Cu<sub>3</sub>NbSeTe<sub>3</sub> [R3m, #160] by DFT-PBEsol → unit-cell volume (hexagonal axes) 585.5 Å³, number of formula units Z 3, volume per atom 24.40 Å³
Hf3Zr5O4 [Imm2] by DFT-r2SCAN → unit-cell volume 379.2 Å³, number of formula units Z 2, volume per atom 15.80 Å³
MnReO<sub>5</sub> [C2/c, #15] by DFT-r2SCAN → unit-cell volume 417.5 Å³, number of atoms in the cell 28, volume per atom 14.91 Å³
Fe<sub>2</sub>GaB<sub>2</sub> [Cmmm, #65] by DFT-PBEsol → unit-cell volume (Z = 2) 89.60 Å³, volume per atom 8.960 Å³